Simulation summary

Q: What does PBE give for CdO (cadmium oxide) (space group F-43m, no. 216)?
A: The unit cell volume (Z = 4) is 136.0 Å³ and the volume per atom is 17.00 Å³.

Q: What does LDA give for SiGe3 (space group P-4m2)?
A: The unit cell volume is 86.41 Å³ and the number of formula units Z is 1.

Q: What does PBE give for Y4Mn3I (space group I4/mmm, no. 139)?
A: The unit cell volume is 381.9 Å³ and the number of formula units Z is 2.

Task: estimate the rigid-ion Morse (force field) result for TiSiO4 (titanium orthosilicate) (space group I41md, no. 109).
Answer: unit cell volume (24 atoms) 226.2 Å³ and volume per atom 9.426 Å³

Task: estimate the HSE06 result for CrCoPt2 (space group P4/mmm, no. 123) (remark: doubtful).
Answer: unit cell volume (Z = 1) 57.64 Å³ and volume per atom 14.41 Å³

Task: estimate the HISS+SOC result for BaPdAgIn (space group R3m, no. 160).
Answer: unit cell volume (hexagonal axes, Z = 3) 332.8 Å³ and volume per atom 27.73 Å³

Task: estimate the r2SCAN+SOC result for BaYLi2 (space group P4/mmm, no. 123).
Answer: unit cell volume 132.9 Å³ and number of atoms in the cell 4

Q: What does HSE06 give for Mn2Fe3Ge (space group P63/mmc)?
A: The unit cell volume (12 atoms) is 173.4 Å³.

Q: What does MS0 give for Au2CuSb (space group P4/mmm, no. 123)?
A: The unit cell volume (Z = 1) is 70.19 Å³ and the volume per atom is 17.55 Å³.

Task: estimate the rSCAN result for fcc silver.
Answer: unit cell volume 69.18 Å³ and number of atoms in the cell 4

Task: estimate the LDA result for SnPb2Si (space group P3m1, no. 156).
Answer: unit cell volume 129.2 Å³, number of formula units Z 1 and volume per atom 32.30 Å³

Task: estimate the vdW-DF result for Ga3AlN4 (space group P-43m).
Answer: unit cell volume (8 atoms) 95.21 Å³